First-principles data

[r2SCAN] Ir3Ge7-type trimolybdenum heptaantimonide: energy below which phonons contribute half of the electrical resistivity at 77 K = 10 meV
[N12] Ga₃BP₃Sb (space group P3m1): cell volume per atom = 19 Å³/atom
[r2SCAN] Al₁₂Rh₄Eu₃ (space group P6₃/mmc): real part of the dielectric constant at a wavelength of 633 nm = 6.6, imaginary part of the dielectric function at 633 nm = 16
[r2SCAN] La4Ga2Ge5 (space group P2/m): average Bader volume per La atom = 23.8 Å^3, average Bader volume per Ga atom = 21.9 Å^3, average Bader volume per Ge atom = 26.1 Å^3
[r2SCAN+rVV10] PaCs₂I₅Br (space group I4mm): heat of formation = -1.6 eV per atom
[r2SCAN] Q-phase sodium niobium oxide: DOS effective mass md* of the conduction band = 0.63 mₑ, conduction band effective density of states Nc at 300 K = 1.3e+19 cm⁻³, CB1–CB2 separation = 0.32 eV, mh* = 3.6 mₑ, effective hole mass for density of states calculations = 8.2 mₑ, effective density of states at the valence band edge at 300 K = 5.9e+20 cm⁻³
[PET-OMat-S (machine-learned potential)] ordered Ba₀.₅Sr₀.₅Zn₂ (space group Imm2) (remark: doubtful: it relaxed to a cell whose proportions differ from the given one's by over 8%): isotropic shear modulus μ (Hill approximation) = 7.49 GPa, Young's modulus (Voigt–Reuss–Hill average) = 20.45 GPa, Poisson's ratio (Hill) = 0.365, polycrystalline P-wave velocity = 2.609 km s⁻¹, transverse elastic wave velocity in the polycrystal = 1.204 km s⁻¹, Debye temperature from elastic constants = 136.2 K
[r2SCAN] CsCl-type MnHg (space group Pm-3m): crystallographic density Dx = 11.60 g/cc, decomposition energy (negative if stable) = 35 meV atom⁻¹, cohesion energy = 1.81 eV per atom, total density of states (TDOS) at EF = 0.46 per eV per atom